Crystal & Symmetry & System & Theory & Remark & Result \\
\hline
Fd-3m MgCu2(100) on R-3m Bi2Se3(0001), fit 2 & - & - & r2SCAN+rVV10 & this method failed a lab check: work of separation & interfacial work of separation 1.54 J m-2 \\
PtBiSb & P213 & - & r²SCAN & - & magnitude of the Sb quadrupole coupling constant 47.5 MHz; highest-frequency Sb NQR line 14.2 MHz \\
PdIrSbO$_{6}$ & P-31c, trigonal & - & r²SCAN & - & EFG V$_{zz}$ (Sb) 6.58 ×10²¹ V/m²; EFG asymmetry parameter η at the Sb site 0.00; magnitude of the Sb quadrupole coupling constant 86.4 MHz; highest-frequency Sb NQR line 25.9 MHz; EFG V$_{zz}$ (O) -11.3 ×10²¹ V/m²; EFG asymmetry parameter η at the O site 0.08 \\
amorphous La$_{18.18}$Si$_{18.18}$O$_{63.64}$ & - & substitutional rhenium on the silicon site, mean value for the sites sampled & HSE06 & this method missed its lab check; a learned potential made the glass & unrelaxed charge transition level from E$_{VBM}$, +1 → +2 in the +1 geometry 0.88 eV; vertical transition level (+1 → +2), depth below the conduction band minimum 4.96 eV; unrelaxed charge transition level from E$_{VBM}$, +1 → 0 in the +1 geometry 4.68 eV; vertical transition level (+1 → 0), depth below the conduction band minimum 1.15 eV; unrelaxed charge transition level from E$_{VBM}$, 0 → +1 in the 0 geometry 1.58 eV; vertical transition level (0 → +1), depth below the conduction band minimum 4.26 eV \\